Calculated properties

Ag3PS4 in P6_3mc, #186; r²SCAN+D4; volume of the unit cell (Z = 2): 340.0 Å³; volume per atom: 21.25 Å³
BiS2 in C2/m; r²SCAN+D3(BJ); unit cell volume: 575.3 Å³; number of atoms in the cell: 24; volume per atom: 23.97 Å³
ScAl6BC6 in R-3m, #166; r²SCAN; cell volume (hexagonal axes): 481.3 Å³; number of atoms in the cell: 42
VBiO5 in C2/c, #15; PBEsol; unit cell volume: 444.3 Å³; number of atoms in the cell: 28; volume per atom: 15.87 Å³